| crystal | space group | method | remark | formation energy [eV/atom] |
|---|---|---|---|---|
| Sn2Mg2S3Se | Pmm2 | r2SCAN meta-GGA | - | -0.8 |
| In3GaAl2N6 | P1 | PET-MAD-S 1.6 (machine-learned potential) | - | -0.7 |
| ordered SnS0.75Te0.25 | C2/c | r2SCAN meta-GGA | doubtful: it includes the strain energy of another functional's geometry | -0.3 |
| CsTlI4 | P21/c | r²SCAN+rVV10 | - | -0.9 |
| HfPd4Al3 | R-3m | r2SCAN meta-GGA | - | -0.8 |
| Ba3PbMgUO9 | P4/nmm | r2SCAN meta-GGA | - | -2.8 |
| Mg4Ir8Al3Si | Pm-3m | HSE06 hybrid DFT | doubtful: it includes the strain energy of another functional's geometry | -0.8 |
| Ti3Au2 | I4/mmm | r2SCAN meta-GGA | - | -0.4 |